Pt1 Sc1 Zn2 [Fm$\bar{3}$m] by DFT-r2SCAN -> energy of formation -0.73 eV/atom
La2Fe3Si4 [Cmcm] by DFT-r2SCAN -> energy of formation -0.52 eV/atom
Nb1 Y1 Zr2 [P4/mmm] by DFT-r2SCAN -> energy of formation 0.14 eV/atom
Am2 Cu1 K1 S4 [Cmcm] by DFT-r2SCAN -> energy of formation -1.67 eV/atom
fluorite-type barium dibromide by PET-MAD-S 1.6+D3(BJ) (machine-learned potential) -> energy of formation -2.77 eV/atom; vs experiment: BaBr2 (PbCl2 type, Pnma): formation enthalpy -758 kJ/mol
Ag1 Mn1 Te2 Tl1 [F222] by DFT-HSE06 -> energy of formation -0.48 eV/atom
Cs1 P1 Ra1 Se4 [P2$_{1}$/m] by r2SCAN+rVV10 -> energy of formation -1.23 eV/atom
Bi1 In2 Lu1 Te4 [P2/m] by rSCAN (remark: doubtful: it includes the strain energy of another functional's geometry) -> energy of formation -0.66 eV/atom
Mo2 Ru1 Ti2 [I4/mmm] by TPSS -> energy of formation -0.42 eV/atom
F6 Ir1 Ru1 [P312] by DFT-r2SCAN -> energy of formation -1.68 eV/atom
La3YAs4 [Cmmm] by r2SCAN+rVV10 -> energy of formation -1.82 eV/atom
high-temperature Ru$_{2}$Ge$_{3}$ by LAK -> energy of formation -0.28 eV/atom
Ge1 V5 [Cmmm] by DFT-PBEsol -> energy of formation -0.21 eV/atom
As1 Cs1 O3 [P2$_{1}$/c] by DFT-r2SCAN -> energy of formation -1.67 eV/atom
BaO4 [P2/m] by SCAN+rVV10 -> energy of formation -1.14 eV/atom
Ba6 I3 Rh1 Te2 [C2/m] by r2SCAN+rVV10 -> energy of formation -1.57 eV/atom